DFT results

hybrid DFT (HSE06) run on AgBGeO4 (I-4), Si-for-B substitution (Si(B)), 1 in 4 finished: theoretical widest gap near the Fermi level = 3.153 eV, theoretical gap between filled and empty levels = 0.000 eV
hybrid DFT (HSE06) run on orthorhombic lanthanum tantalate, Se-for-O substitution (Se(O)) (site 4 of 4), 12.5% Se finished: theoretical widest gap near the Fermi level = 2.928 eV, theoretical gap between filled and empty levels = 2.928 eV
DD-r2SCANH run on MgC2 (P42/mnm) finished: theoretical widest gap near the Fermi level = 4.795 eV, theoretical gap between filled and empty levels = 4.795 eV
DFT-PBEsol run on HgZn6S5Se2 (R3m), neutral Se-on-S antisite defect (Se(S)) (site 2 of 5), 42-atom cell finished: theoretical widest gap near the Fermi level = 0.276 eV, theoretical gap between filled and empty levels = 0.276 eV
hybrid DFT (HSE06) run on CdZnTe2 (R3m), Cu-for-Cd substitution (Cu(Cd)), 1 in 7 finished: theoretical widest gap near the Fermi level = 1.539 eV, theoretical gap between filled and empty levels = 0.000 eV
HSEsol run on Ag2HgSnSe4 (Pmn21) (remark: doubtful) finished: theoretical widest gap near the Fermi level = 0.336 eV, theoretical gap between filled and empty levels = 0.336 eV
SCAN+rVV10 run on cubic Hf3N4 (I-43d), Mn substituting for Hf, 4.17% Mn (remark: doubtful: the moment doesn't fit the electron count, so bands are partly filled on this k-mesh) finished: theoretical widest gap near the Fermi level = 0.852 eV, theoretical gap between filled and empty levels = 0.000 eV; vs experiment: undoped Hf3N4 (cubic (c-Hf3N4), I-43d): band gap 1.8 eV
DFT (r2SCAN) run on Al5SiAs2Sb4 (P1), close pair finished: theoretical widest gap near the Fermi level = 0.316 eV, theoretical gap between filled and empty levels = 0.000 eV